DFT results

With r2SCAN+U, we obtain for Mn3Cr2Si3O12 garnet a phonon cutoff frequency of 1013 cm^-1, a ⟨ωph⟩ of 443 cm^-1, a Debye temperature θD from the average phonon frequency of 849 K, a maximum phonon gap of 170 cm^-1, a phonon zero-point energy EZP of 82.3 meV per atom and a specific heat at constant volume at 298 K of 0.630 J/(g K).
Calculations on paramontroseite VO2 with r2SCAN+U yield a single-axis rms displacement u_rms (V, 0 K) of 0.039 angstrom and a single-axis rms displacement u_rms (O, 0 K) of 0.053 angstrom.
With DFT (r2SCAN), we obtain for Zr6C2NS3 (space group C2/m) a D(EF) of 0.50 per eV per atom.
With r2SCAN+rVV10, we obtain for Rb2Au2UTe4 (space group C2/m) a magnetization M of 0.0 μB/atom.
Calculations on the Nb0.7Mg0.3O2.05/GaN insulator-semiconductor interface with r2SCAN with hybrid band edges (remark: a learned potential made the glass) yield a barrier height for holes going from GaN to Nb0.7Mg0.3O2.05 of 1.35 eV.
With DFT (r2SCAN), we obtain for Ce6Si4S17 (space group P-1) an a-axis length of 9.004 angstrom, a lattice constant b of 10.058 angstrom, a length of lattice vector c of 14.372 angstrom, a lattice angle α of 82.14 deg, an interaxial angle β of 86.82 deg and an angle between the a and b axes of 89.30 deg.
With DFT (PBEsol), we obtain for ordered LiCl0.75Br0.25 (space group Pm-3m) (+2.4% biaxial strain in the (001) plane) a min. optical phonon freq. at Γ (imag. as negative) of 72.58 cm^-1.
With v2-sregTM, we obtain for ScWFe (space group Imma) an electronic density of states near the Fermi level (within about 0.4 eV) of 0.752 states/eV per atom, a DOS spin polarization near EF of -4.42 % and a largest atomic spin magnetic moment of 0.960 μB.
Calculations on Fe3Al4 (space group I4/mmm) with DFT (r2SCAN) yield a modulus of rigidity of 92.9 GPa, a Young's modulus (Y) of 228 GPa, a lateral contraction ratio ν of 0.23, a calculated density of 5.14 g/cm^3, a bulk modulus under hydrostatic loading of 140 GPa and a universal anisotropy index A^U of 1.2.
Calculations on chalcopyrite AgTlSe2 with DFT (r2SCAN) yield a min. optical phonon freq. at Γ (imag. as negative) of 23.93 cm^-1.
With DFT (r2SCAN), we obtain for the 3C-SiC (100)–Ca interface an interface energy of 1.03 J m⁻².
With r2SCAN+D3(BJ), we obtain for Sn4TiS4Se6 (space group P3m1) (at 4 GPa) a min. optical phonon freq. at Γ (imag. as negative) of 20.16 cm^-1.
Calculations on K3Zn2F7 (space group I4/mmm) with DFT (r2SCAN) yield an E_above_hull of 0.0 meV per atom, a cohesive energy per atom of 3.83 eV/atom and a calculated density of 3.66 g/cm^3.
Calculations on LaAlO (space group P4/nmm) with MACE-MPA-0 (machine-learned potential) (remark: without LO-TO splitting) yield a highest phonon wavenumber at q = 0 (without LO–TO splitting) of 420 cm^-1.
With DFT (r2SCAN), we obtain for NbVN2 (space group P3m1) an electronic density of states near the Fermi level (within about 0.2 eV) of 0.483 states/eV per atom, an average Fermi velocity of 2.827 10⁵ m/s, a Drude plasma energy ħω_p averaged over directions of 3.205 eV, a basal-plane Drude plasma energy ħω_p of 3.144 eV, an intraband plasma frequency ωp (E ∥ c) of 3.323 eV and an orientationally averaged ρλ figure of merit of 16.71 10⁻¹⁶ Ω m².
Calculations on Zr4Ge3Si (space group Pm) with DFT (r2SCAN) yield an absorption cross section per unit volume of a small sphere in water from 400 to 700 nm of 14 μm²/μm³ and an absorption cross section per unit volume of a small sphere in water from 700 to 1350 nm of 5.2 μm²/μm³.
With r2SCAN+rVV10, we obtain for SrTe2 (space group I4/mcm) (remark: without LO-TO splitting) a highest phonon wavenumber at q = 0 (without LO–TO splitting) of 183 cm^-1.
With r2SCAN+U, we obtain for Sc3CrO6 (space group R-3) a magnetization M of 0.3 μB/atom.
Calculations on Al2GeS (space group I-42d) with BSE on r2SCAN yield a S K-edge linear dichroism of 0.08 Mb and a BSE depth of the lowest-energy S K-edge XAS peak below the CBM of -1.0 eV.
With DFT (r2SCAN), we obtain for ZrTe (space group P-6m2) (+0.75% uniaxial strain along [11-20]) a mean transverse normal strain of -0.217 %.
Calculations on SrCu4Sn2 (space group I4/mcm) with DFT (r2SCAN) yield an absorption cross section per unit volume of a small sphere in water from 400 to 700 nm of 15 μm²/μm³ and an absorption cross section per unit volume of a small sphere in water from 700 to 1350 nm of 7.8 μm²/μm³.
With r2SCAN+U, we obtain for TlCrPuO6 (space group P-31c) a principal component of the electric field gradient at the thallium site of -1.22 ×10²¹ V/m², a Tl quadrupolar asymmetry parameter ηQ of 0.00, a principal component of the electric field gradient at the chromium site of -0.70 ×10²¹ V/m², a Cr quadrupolar asymmetry parameter ηQ of 0.00, a magnitude of the Cr quadrupole coupling constant of 2.54 MHz and a highest-frequency Cr NQR line of 1.27 MHz.
Calculations on a vacancy on the Sr sublattice in Sr2MgBiSb (space group Cmc2_1) (site 4a at 0 0.03 0, in the growth that favours it most) with r2SCAN+rVV10 with HSE06 band edges yield an energy of defect formation with the Fermi level at the gap centre of 1.38 eV.
Calculations on ordered ZnSn0.5Ge0.5N2 (space group I-4) with DFT (r2SCAN) (remark: signs depend on the cell's orientation) yield a piezoelectric constant e14 of -0.49 C/m2, a piezoelectric constant e15 of -0.07 C/m2, a piezoelectric constant e31 of -0.07 C/m2 and a piezoelectric constant e36 of -0.43 C/m2.
Calculations on Zr6FePd2 (space group P-62m) with DFT (r2SCAN) yield a D(EF) of 1.02 per eV per atom.
With DFT (r2SCAN), we obtain for a dilute Sb solute in Pd3Te2 (space group Cmcm) (remark: it replaces Te) a ΔH_sol at saturation of 0.15 eV and a ΔV on adding the solute of -1.8 Å³ per solute atom.
Calculations on a Fe substitutional on Sb in Sb2Se3 (space group C2/m) (site 4i at 0.3 0 0.86, in the growth that favours it most) with r2SCAN+rVV10 with HSE06 band edges yield an energy of defect formation with the Fermi level at the gap centre of 0.11 eV.
With r2SCAN+U, we obtain for RbPb2PuO6 (space group R3) an E_above_hull of 170 meV per atom and a calculated density of 7.59 g/cm^3.
Calculations on La2PdCu3Al4 (space group P-4m2) with DFT (r2SCAN) yield a second-order elastic constant C11 of 152 GPa, a second-order elastic constant C12 of 44.6 GPa, a second-order elastic constant C13 of 78.9 GPa, a second-order elastic constant C33 of 107 GPa, a second-order elastic constant C44 of 35.9 GPa and a second-order elastic constant C66 of 28.0 GPa.
Calculations on Rb2TlCrF6 (space group Fm-3m) with r2SCAN+U yield an electron density-of-states effective mass of 18 m0, a Nc at 300 K of 1.9e+21 cm^-3, a CB1–CB2 separation within the CBM spin channel of 0.00 eV, a hole density-of-states effective mass of 43 m0, a 300 K effective density of valence-band states NV of 7e+21 cm^-3 and a splitting between the top valence band and the next same-spin band of 0.00 eV.
Calculations on AgHfSbSe4 (space group P4_122) with hybrid DFT (HSE06) yield a volume of 27 Å3/atom.
With OFR2, we obtain for MnCo2S4 (space group P-1) (remark: not the ground state; doubtful: it includes the strain energy of another functional's geometry) a ΔEf of -0.6 eV/atom.